With BLYP, we obtain for Ag3Ta2 in #139 (remark: doubtful: it includes the strain energy of another functional's geometry) a formation energy per atom of 0.4 eV per atom.